Calculated properties

compound	space group	method	result	expt.
Ca4P2Se	Fd-3m	r2SCAN+rVV10	distance to the convex hull 96 meV/atom; energy of cohesion 4.19 eV/atom; ρ_calc 2.31 g/cm^3	-
K2ThRe2N6	No. 12	r²SCAN	distance to the convex hull 44 meV/atom; energy of cohesion 5.37 eV/atom; ρ_calc 6.08 g/cm^3; formation energy with SOC -0.677 eV/atom	-
CsNaSr2Cl6	No. 146	r2SCAN+rVV10	distance to the convex hull 79 meV/atom; energy of cohesion 3.96 eV/atom; ρ_calc 2.80 g/cm^3	-
Na3BiNp2Se6	No. 12	r2SCAN+rVV10	distance to the convex hull 2 meV/atom; energy of cohesion 4.11 eV/atom; ρ_calc 6.37 g/cm^3; formation energy with SOC -1.348 eV/atom	-
SrAuScSe3	P21/m	r²SCAN	distance to the convex hull 66 meV/atom; energy of cohesion 4.38 eV/atom; ρ_calc 6.48 g/cm^3; formation energy with SOC -1.578 eV/atom	-
Ba5Sb8S17	No. 15	r2SCAN+rVV10	distance to the convex hull 30 meV/atom; energy of cohesion 3.95 eV/atom; ρ_calc 4.43 g/cm^3; formation energy with SOC -1.081 eV/atom	-
C4H6N4O4	No. 2	r2SCAN+rVV10	distance to the convex hull 304 meV/atom; energy of cohesion 4.59 eV/atom; ρ_calc 1.73 g/cm^3	-
LaGaSe2	No. 11	r2SCAN+rVV10	distance to the convex hull 56 meV/atom; energy of cohesion 4.75 eV/atom; ρ_calc 6.18 g/cm^3	-
Fr3Ce(PO4)2	No. 164	r2SCAN+U	distance to the convex hull 0.0 meV/atom; ρ_calc 6.13 g/cm^3	-
La2WO6	No. 13	r²SCAN	distance to the convex hull 19 meV/atom; energy of cohesion 6.91 eV/atom; ρ_calc 7.20 g/cm^3; formation energy with SOC -3.249 eV/atom	La2WO6 (phase not stated): formation enthalpy = -2807 kJ/mol
LiLa4AuO8	No. 65	r²SCAN	distance to the convex hull 0.0 meV/atom; energy of cohesion 6.08 eV/atom; ρ_calc 7.13 g/cm^3; formation energy with SOC -2.989 eV/atom	-
Na3TlY2O6	No. 12	r²SCAN	distance to the convex hull 26 meV/atom; energy of cohesion 4.96 eV/atom; ρ_calc 5.54 g/cm^3; formation energy with SOC -2.406 eV/atom	-
C15H11CrNO3	P-1	r2SCAN+rVV10	distance to the convex hull 288 meV/atom; energy of cohesion 5.28 eV/atom; ρ_calc 1.63 g/cm^3	-
C26H18Br2Cl2CuN4O6S2	No. 2	r2SCAN+rVV10	distance to the convex hull 362 meV/atom; energy of cohesion 4.96 eV/atom; ρ_calc 2.05 g/cm^3	-
NaBiCdO4	No. 74	r²SCAN	distance to the convex hull 16 meV/atom; energy of cohesion 3.52 eV/atom; ρ_calc 6.41 g/cm^3; formation energy with SOC -1.199 eV/atom	-
Ge2OF2	No. 12	r2SCAN+rVV10	distance to the convex hull 71 meV/atom; energy of cohesion 4.38 eV/atom; ρ_calc 4.19 g/cm^3	-